GdScRh₂ (P4/mmm, no. 123) by DFT (PBE) → cell volume V (Z = 1) 83.72 Å³
Mn₃PtGa₂ (P6̄m2, no. 187) by DFT (r2SCAN) → cell volume V (Z = 1) 88.20 Å³, volume per atom 14.70 Å³
Sc₄Y₄As₄Bi₃Sb (R3m, no. 160) by PET-OMat-S (machine-learned potential) → cell volume V (hexagonal axes, 48 atoms) 1235 Å³
BaLa₃Te₄ (Cmmm, no. 65) by r²SCAN+rVV10 → cell volume V (Z = 2) 569.1 Å³, volume per atom 35.57 Å³
IrNi₃GeSi₃ (Pm, no. 6) by PET-OMat-S (machine-learned potential) → cell volume V 105.5 Å³, number of atoms in the cell 8
Ca₂MgO₃ (Pmn2₁, no. 31) by DFT (r2SCAN) → cell volume V 628.3 Å³, number of atoms in the cell 48, volume per atom 13.09 Å³
Ti3Ir2NiZn3 (P-62m) by DFT (PBEsol) → cell volume V 127.1 Å³, number of formula units Z 1, volume per atom 14.13 Å³
Tl₄SiS₄ (Cc, no. 9) by DFT (r2SCAN) → cell volume V 1021 Å³, number of formula units Z 4
CaRe₆Si₄ (P6̄m2, no. 187) by DFT (r2SCAN) → cell volume V (Z = 1) 162.9 Å³
BiWSbO₆ (C2, no. 5) by DFT (r2SCAN) → cell volume V 508.7 Å³, number of formula units Z 4
RbNiF₃ (Pm3̄m, no. 221) by DFT-LDA → cell volume V 61.87 Å³, number of formula units Z 1
chalcopyrite AgGaSe2 (I-42d) by DFT (r2SCAN) → cell volume V (16 atoms) 398.1 Å³
TaNbCN (R3m, no. 160) by PET-OMat-S (machine-learned potential) → cell volume V (hexagonal axes) 134.8 Å³, number of formula units Z 3, volume per atom 11.23 Å³
KNaTa₂O₆ (P4/mmm, no. 123) by hybrid DFT (HSE06) → cell volume V (10 atoms) 124.6 Å³
In3NbMo2S6 (P-62m) by vdW-DF3-opt2 → cell volume V (Z = 1) 247.8 Å³
MgZrSe₃ (C2/m, no. 12) by r²SCAN+rVV10 → cell volume V 484.4 Å³, number of atoms in the cell 20